{"formula": "Fe2RuRh5", "sg": "Pbam, No. 55", "xc": "r²SCAN", "nearest neighbours (Ru–Rh) [Å]": 2.64, "nearest neighbours (Fe–Rh) [Å]": 2.65}
{"formula": "ScAgIn", "sg": "P-6m2", "xc": "r²SCAN", "nearest neighbours (Ag–In) [Å]": 2.74, "nearest neighbours (Sc–Ag) [Å]": 3.17}
{"formula": "RhPdAuBi", "sg": "F-43m, No. 216", "xc": "r²SCAN", "nearest neighbours (Pd–Au) [Å]": 2.85, "nearest neighbours (Rh–Au) [Å]": 2.85, "nearest neighbours (Rh–Bi) [Å]": 2.85}
{"formula": "CaLa6Co2", "sg": "Immm, No. 71", "xc": "r²SCAN", "nearest neighbours (La–Co) [Å]": 2.39, "nearest neighbours (Ca–Co) [Å]": 3.07, "nearest neighbours (Ca–La) [Å]": 3.34}
{"formula": "MgPuF5", "sg": "C2/c, No. 15", "xc": "r²SCAN", "nearest neighbours (Mg–F) [Å]": 1.94, "nearest neighbours (Pu–F) [Å]": 2.23}
{"formula": "TiNi14Cu", "sg": "P4/mmm", "xc": "r²SCAN", "nearest neighbours (Ni–Ni) [Å]": 2.45, "nearest neighbours (Ni–Cu) [Å]": 2.48, "nearest neighbours (Ti–Ni) [Å]": 2.48}
{"formula": "Ba3Cu2Fe2O5Se2", "sg": "I4/mmm, No. 139", "xc": "r²SCAN", "nearest neighbours (Fe–O) [Å]": 1.88, "nearest neighbours (Cu–Se) [Å]": 2.49, "nearest neighbours (Ba–O) [Å]": 2.69}
{"formula": "Ca2MnVO6", "sg": "P21/m", "xc": "r²SCAN+U", "nearest neighbours (V–O) [Å]": 1.84, "nearest neighbours (Mn–O) [Å]": 1.90, "nearest neighbours (Ca–O) [Å]": 2.32}